Simulation summary

ordered Zn<sub>0.5</sub>Hg<sub>0.5</sub>O [C2/c, No. 15] by AM05 => volume of the conventional unit cell 205.1 Å³, number of atoms in the cell 16
Mg<sub>2</sub>CdZnSe<sub>4</sub> [I-42m, No. 121] by r2SCAN+rVV10 => volume of the conventional unit cell 409.9 Å³, number of formula units Z 2, volume per atom 25.62 Å³
MgHg<sub>2</sub>ZnSeTe<sub>3</sub> [Cm, No. 8] by PET-OMat-S (machine-learned potential) => volume of the conventional unit cell (16 atoms) 522.0 Å³
rock-salt lanthanum monoantimonide [Fm-3m, No. 225] by r2SCAN => volume of the conventional unit cell 282.7 Å³, number of formula units Z 4, volume per atom 35.34 Å³
Eu3Hf2S7 [Cccm] by PBE+U => volume of the conventional unit cell (48 atoms) 1211 Å³
FrKLuAgCl<sub>6</sub> [F-43m, No. 216] by SCAN => volume of the conventional unit cell 1169 Å³, number of atoms in the cell 40
ZnSe [P4/nmm] by PBEsol+D3(BJ)-ATM => volume of the conventional unit cell 80.95 Å³, number of atoms in the cell 4
titanium disulphide (TiS<sub>2</sub>) [P-3m1, No. 164] by PBE+D3(BJ) => volume of the conventional unit cell (3 atoms) 53.63 Å³
BaCaTi<sub>2</sub>O<sub>6</sub> [Cmcm, No. 63] by rigid-ion Morse (force field) (remark: doubtful) => volume of the conventional unit cell 484.6 Å³, number of formula units Z 4
PrRh3Ge7 [P4bm] by r2SCAN => volume of the conventional unit cell (Z = 2) 390.1 Å³
Y<sub>4</sub>BiSb<sub>3</sub> [Pm-3m, No. 221] by PBE => volume of the conventional unit cell 242.4 Å³, number of atoms in the cell 8
FeCo<sub>3</sub>Mn<sub>4</sub> [Im-3m, No. 229] by MEAM (force field) => volume of the conventional unit cell (Z = 2) 183.8 Å³, volume per atom 11.49 Å³
lead zirconate titanate 50/50 (Pb<sub>2</sub>ZrTiO<sub>6</sub>) [I4mm, No. 107] by PBEsol => volume of the conventional unit cell (20 atoms) 266.7 Å³, volume per atom 13.33 Å³
Cd<sub>2</sub>HgSe<sub>3</sub> [I-4m2, No. 119] by Stillinger-Weber (force field) => volume of the conventional unit cell 334.0 Å³, number of atoms in the cell 12
MgGa<sub>2</sub>Al<sub>2</sub>O<sub>7</sub> [P2<sub>1</sub>/m, No. 11] by r2SCAN => volume of the conventional unit cell (Z = 2) 241.4 Å³
Hf<sub>2</sub>OSe [R3m, No. 160] by optB88-vdW => volume of the conventional unit cell (hexagonal axes, 12 atoms) 185.9 Å³, volume per atom 15.49 Å³
W2Ru2CN [Pm] by PET-OMat-S (machine-learned potential) => volume of the conventional unit cell 70.53 Å³, number of formula units Z 1
SrPdCuAsSb [P4/nmm, No. 129] by MS-B86bl => volume of the conventional unit cell (Z = 2) 210.4 Å³
BaTbMn<sub>2</sub>O<sub>6</sub> [Cmmm, No. 65] by r2SCAN+U => volume of the conventional unit cell 463.2 Å³, number of formula units Z 4
KNaTa<sub>2</sub>O<sub>6</sub> [Fm-3m, No. 225] by HSE06 => volume of the conventional unit cell 498.7 Å³, number of atoms in the cell 40
thorium dodecaboride (ThB<sub>12</sub>) [Fm-3m, No. 225] by r2SCAN+SOC => volume of the conventional unit cell 438.5 Å³, number of atoms in the cell 52
FeCoNi [Amm2, No. 38] by EAM (force field) => volume of the conventional unit cell 134.2 Å³, number of atoms in the cell 12
NiPtPb2 [P-3m1] by LDA => volume of the conventional unit cell 78.40 Å³, number of formula units Z 1
RaCd2As2 [P63/mmc] by HSE06 => volume of the conventional unit cell 287.3 Å³, number of formula units Z 2, volume per atom 28.73 Å³
WCu<sub>3</sub> [Pmm2, No. 25] by r2SCAN => volume of the conventional unit cell 51.09 Å³, number of atoms in the cell 4
ZnLa<sub>2</sub>P<sub>2</sub>Te [P-6m2, No. 187] by PET-OMat-S+D3(BJ) (machine-learned potential) => volume of the conventional unit cell 194.7 Å³, number of atoms in the cell 6, volume per atom 32.44 Å³
BaMg4Si3 [P4/mmm] by r2SCAN+rVV10 => volume of the conventional unit cell 181.3 Å³, number of formula units Z 1, volume per atom 22.66 Å³
MnSn<sub>2</sub>O<sub>6</sub> [P4<sub>2</sub>/mnm, No. 136] by r2SCAN => volume of the conventional unit cell (18 atoms) 200.3 Å³, volume per atom 11.13 Å³
Sn<sub>4</sub>SeS<sub>3</sub> [Pm, No. 6] by HSE06 => volume of the conventional unit cell 204.2 Å³, number of formula units Z 1
HfGe4Bi5 [P1] by r2SCAN+rVV10 => volume of the conventional unit cell 2270 Å³, number of formula units Z 8, volume per atom 28.38 Å³
Sc2PbZrO6 [R32] by MACE-MPA-0 (machine-learned potential) => volume of the conventional unit cell (hexagonal axes, Z = 3) 394.6 Å³
L12 Ni<sub>3</sub>Ga by r2SCAN => volume of the conventional unit cell 44.33 Å³, number of atoms in the cell 4